Calculated properties

Compound; Symmetry; Case; Functional; Result
BaPtP; P-6m2; -; r2SCAN meta-GGA; "n(Ba 5p) per atom summed over filled states 6.0; mean energy of the filled barium 5p states measured from the Fermi level -13.27 eV; n(Pt 5d) per atom summed over filled states 9.1; mean energy of the filled platinum 5d states measured from the Fermi level -3.19 eV; n(P 3p) per atom summed over filled states 4.1; mean energy of the filled phosphorus 3p states measured from the Fermi level -3.14 eV"
FeVGe; No. 12; -; r2SCAN meta-GGA; total magnetic moment per atom 0.00 μB per atom
CrAg20Au15; Pmm2; -; r2SCAN meta-GGA; "modulus of elasticity in shear 31 GPa; elastic modulus (E) 85 GPa"
Pt4Mg4La3; No. 71; -; r2SCAN meta-GGA; "real part of the dielectric function at 633 nm -6.6; imaginary part of the dielectric function at 633 nm 14"
NaLi2ScP2; P-3m1; -; HSEsol; mean atomic volume 16.3 Å^3/atom
In3AsSe3; No. 31; at 300 K; r2SCAN+rVV10; "median velocity of phonons carrying heat along the worst-conducting direction 1.1 km/s; median phonon lifetime (heat-carrying modes, minimum-κ direction) 22 ps"
MgGeO3(110) (C2/c) on NaYS2(10-11) (R-3m); -; -; r2SCAN+rVV10; "W_sep 0.952 J m-2; shortest nearest-neighbor distance across the interface 2.21 Å; potential step due to the interface dipole 0.295 eV"
Zn6CuRuSr2; No. 12; +3% biaxial strain in the (001) plane; DFT (PBEsol); "N(E) within ~0.2 eV of EF 0.494 states/eV per atom; energy relative to the unstrained structure 8.068 meV per atom; average of the two in-plane principal stresses (tension taken as positive) 2.020 GPa"
BeZnSe2; No. 8; -; r2SCAN meta-GGA; "energy above the convex hull 36 meV per atom; cohesive energy (E_coh) 3.44 eV per atom; calculated density 4.84 g/cm3"
BF2; No. 14; at 1 GPa; rVV10; lowest q = 0 optical phonon frequency ν_opt (minus sign if imaginary) 41.88 cm-1
Co2Ta; No. 227; -3% uniaxial strain along [111]; r2SCAN meta-GGA; calculated energy gap 0.00 eV
ordered Cd0.25Zn0.75Se0.25Te0.75; No. 160; at 2 GPa; PET-OMAD-S (machine-learned potential); mean atomic volume 27.0 Å^3/atom